Simulation summary

When RbK2AlAs2 in Ibam is calculated with r²SCAN+rVV10, the density of states effective mass for electrons is 0.19 m0, the effective density of states in the conduction band at 300 K is 2.1e+18 per cm³, the energy distance from the lowest conduction band to the next is 1.13 eV, the effective mass of a hole (m*h) is 1.0 m0, the DOS effective mass m*_DOS (holes) is 1.4 m0 and the 300 K effective density of valence-band states NV is 4.3e+19 per cm³. When RaCa2In6O12 in P-6 is calculated with DFT (r2SCAN), the electron eff. mass (ab plane) is 0.27 m0 and the c-axis electron effective mass is 0.25 m0. We ran r²SCAN+rVV10 shifted to the HSE06 gap on Rb₃InBr₄ in I4/mmm and found that its ordinary index no at 589 nm (E ⊥ c) is 1.91 and its refractive index along the c axis at 589 nm is 1.84. When Ti₆Ir₅Cu in Immm is calculated with DFT (r2SCAN), the interband imaginary permittivity ε″ at 3 eV is 21 and the interband imaginary permittivity ε″ at 5 eV is 14. We ran DFT (r2SCAN) on Zn₂In₂Sn in P4/mbm and found that its mean net atomic charge of Zn from Bader analysis is -0.12 e, its mean net atomic charge of In from Bader analysis is 0.19 e and its mean net atomic charge of Sn from Bader analysis is -0.14 e. When CaNi₂Sb₂ in C2/m is calculated with DFT (r2SCAN), the density of states at the Fermi energy is 0.47 per eV per atom. We ran r²SCAN+rVV10 with HSE06 band edges on monolayer WS2 on HfSiS (remark: this method failed a lab check: a barrier's change between two contacts, against spectra) and found that its n-SBH is 1.014 eV and its p-SBH is 1.052 eV. We ran r²SCAN+U on Co2(SO4)3 in R-3c and found that its net spin moment is 0.00 μB/atom. When CoGa₂ in P4/mmm is calculated with MACE-MPA-0 (machine-learned potential), the V/N is 14.8 Å3/atom. When a Heusler Rh₂MnGe(211) slab in Fm3̄m is calculated with DFT (r2SCAN), the surface formation energy is 1.77 J m⁻². We ran HSEsol+SOC on AuCuGaAl in F-43m and found that its calculated E_gap is 0.00 eV. When C11H18EuI2N4O3 in P-1 is calculated with r²SCAN+U, the Weiss temperature is 0.80 K. We ran r²SCAN+U shifted to the HSE06 gap on Sr₃Fe₂CmO₈ in Amm2 and found that its long-wavelength limit of the optical refractive index n∞ is 2.83, its ion-clamped dielectric constant is 7.99, its static electronic birefringence is 0.890, its Δn(589 nm) is 1.383 and its direct absorption edge (α = 1 μm⁻¹) is 1.18 eV. When (TiO₂)₀.₉₂(HfO₂)₀.₀₈ glass is calculated with r²SCAN+rVV10 (remark: a learned potential made the glass), the dens. is 4.391 g/cm³, the elastic modulus is 118.553 GPa, the mean coordination of the cations is 5.760, the average bond distance is 1.958 angstrom and the per-atom formation energy is -3.317 eV per atom. When antimony-121 Mössbauer spectra of Ba₃LuSb₃ in C2/c is calculated with r²SCAN+rVV10, the average isomer shift relative to InSb is 1.22 mm/s. When cerussite (PbCO₃) is calculated with DFT (r2SCAN), the principal EFG component Vzz at the Pb site is 9.56 ×10²¹ V/m², the Pb-site field-gradient asymmetry parameter is 0.42, the principal EFG component Vzz at the C site is 2.92 ×10²¹ V/m² and the C-site field-gradient asymmetry parameter is 0.01.